Computed values

r2SCAN meta-GGA gives orthorhombic Gd2HfO5 [#63] a c-axis hole effective mass of 1.4 m0, a hole eff. mass (a direction) of 3.5 m0 and a m_h* (∥ b) of 4.5 m0.